First-principles data

formula  symmetry  theory  result
AlB$_{12}$Mg$_3$Ti$_2$  P6mm, #183  r²SCAN  unit-cell volume (18 atoms) 162.0 Å³
BLaNTi  P4/nmm, #129  MACE-MPA-0 (machine-learned potential)  unit-cell volume (8 atoms) 116.8 Å³
AgInZr$_6$  Pm$\bar{3}$, #200  r²SCAN  unit-cell volume (8 atoms) 174.6 Å³; volume per atom 21.82 Å³
Al$_2$MoN$_2$Zr$_3$  P3m1, #156  GGA-PBEsol  unit-cell volume (8 atoms) 121.9 Å³
As$_2$PdSe$_2$  R$\bar{3}$m, #166  r²SCAN+rVV10  unit-cell volume (hexagonal axes) 309.8 Å³; number of atoms in the cell 15
Cd$_7$S$_3$SeTe$_3$  R3m, #160  PET-OMat-S (machine-learned potential)  unit-cell volume (hexagonal axes, Z = 3) 1295 Å³
GaTa  Cmcm, #63  BEEF-vdW  unit-cell volume 132.8 Å³; number of formula units Z 4; volume per atom 16.60 Å³
HfS$_2$Se$_2$Sn  Cm, #8  PBE+D3(BJ)  unit-cell volume (Z = 2) 286.9 Å³